DFT results

Crystal	Space group	Functional	Remark	Result
LuCuSn	P63mc	r2SCAN meta-GGA	-	unit cell volume 123.0 Å³; number of formula units Z 2
HfTiMnNi	P4mm	HSE03	-	unit-cell volume (4 atoms) 57.83 Å³
Li3Ti3Ta5Co8Si8	Amm2	r2SCAN meta-GGA	-	unit cell volume 716.0 Å³; number of atoms in the cell 54; volume per atom 13.26 Å³
Pd5PbGa	R3m	SevenNet-l3i5 (machine-learned potential)	-	unit cell volume (hexagonal axes, Z = 3) 348.0 Å³
CsIrF6	R-3m	SevenNet-0 (machine-learned potential)	-	unit-cell volume (hexagonal axes, 24 atoms) 467.2 Å³
MgZnSSe	P3m1	vdW-DF-C09	-	cell volume V 180.7 Å³; number of formula units Z 2; volume per atom 22.59 Å³
LiIO2F2	Cmcm	r2SCAN meta-GGA	-	cell volume (Z = 4) 318.0 Å³; volume per atom 13.25 Å³
Mg4ZrN4	P-1	r²SCANh	-	unit cell volume 228.8 Å³; number of formula units Z 2
KNiO2	Pna21	r²SCAN+U	-	unit cell volume (Z = 4) 241.4 Å³
Cs2SiBrI5	I4mm	DFT (PBE)	-	unit cell volume (18 atoms) 775.1 Å³; volume per atom 43.06 Å³
Pd5Pt3Si4	I-42m	HISS	-	unit cell volume (24 atoms) 362.9 Å³
YbPdAs	P-62m	DFT (PBEsol)	doubtful: the pseudopotential, basis or grid may have caused an error	unit cell volume 164.5 Å³; number of formula units Z 3; volume per atom 18.28 Å³
CsRb3P2Br10	Pmm2	MACE-MPA-0 (machine-learned potential)	-	unit-cell volume 635.7 Å³; number of formula units Z 1
InGa2P3	Imm2	r²SCAN+rVV10	-	cell volume (12 atoms) 261.1 Å³; volume per atom 21.76 Å³
Ta3C	Immm	r2SCAN meta-GGA	-	unit cell volume 121.6 Å³; number of formula units Z 2; volume per atom 15.20 Å³
ScV2Al4	I4/mmm	r2SCAN meta-GGA	-	conventional cell volume (14 atoms) 222.1 Å³